r2SCAN+U predicts that Li7PuO6 in R3 has an energy of formation of -2.33 eV/atom. As measured, CoP (Pnma) has a formation enthalpy of -30 kcal/mol (orthorhombic, 298 K). vdW-DF-cx gives CoP in Pnma an energy of formation of -0.66 eV/atom. PET-MAD-S 1.6+D3(BJ) (machine-learned potential) gives MoSnS₄ in I-4 an energy of formation of -0.41 eV/atom. Measurements on ScN (Fm-3m) find a formation enthalpy of -313.8 kJ/mol (cubic, 298 K). DFT-PBEsol gives rock-salt ScN an energy of formation of -2.09 eV/atom. DFT-r2SCAN gives Zn₂GaSiAs₄ in I-42m an energy of formation of -0.26 eV/atom. vdW-DF2 gives LaAg₃Sb₂ in P-3m1 an energy of formation of -0.32 eV/atom. DFT-r2SCAN gives LaZnSn in P-6m2 an energy of formation of -0.72 eV/atom. SCAN+rVV10 gives AlPbP in R3m an energy of formation of -0.26 eV/atom.